Computed values

formula; space group; case; theory; result
tetragonal thallium monoselenide; -; -; HSE06 + spin-orbit coupling; "undoped Seebeck coefficient (a, 600 K) -61 μV/K; undoped Seebeck coefficient (a, 900 K) -53 μV/K; undoped Seebeck coefficient (c, 300 K) -654 μV/K; undoped Seebeck coefficient (c, 600 K) -400 μV/K; undoped Seebeck coefficient (c, 900 K) -316 μV/K"
La2O3; P-3m1; Sn migration by the interstitial mechanism, hexagonal, charge 0; r2SCAN; "migration barrier (within the (0 0 1) plane) 0.61 eV; upper bound on the migration barrier (in all three dimensions) 1.79 eV"
orthorhombic Au2RuY5; Pbam, #55; -; r2SCAN; "interband ε2 (0.5 eV) 82; interband ε2 (0.75 eV) 43; interband ε2 (1 eV) 28; interband ε2 (1.25 eV) 25; interband ε2 (1.5 eV) 20; interband ε2 (2 eV) 15"
Li3MnAl3O7; Cm; -; r2SCAN+U; "density 3.77 g/cm³; energy above competing phases 54 meV/atom"
rhombohedral Bi5Cl12Ga3; R-3c, #167; -; r2SCAN+rVV10 shifted to the HSE06 gap; "calculated onset above band gap 0.06 eV; onset of direct absorption at 10 per μm 2.50 eV; direct absorption at 589 nm 0.00 per μm; efficiency of an ideal solar cell 0.5 μm thick by direct absorption 12.3 %"
Nb3AuSn; P21/m; -; r2SCAN; "colour CIELAB (L*) 79; colour CIELAB (a*) 1; colour CIELAB (b*) 2; colour CIELAB (C*) 2"
ZnC2O4·4H2O; P3121; -; r2SCAN+rVV10; "mean Bader basin volume (Zn) 8.8 Å³; mean Bader basin volume (H) 2.0 Å³; mean Bader basin volume (C) 4.9 Å³; mean Bader basin volume (O) 17.7 Å³"
tetragonal Ga2HV6; P-4m2, #115; -; r2SCAN; bulk modulus 130 GPa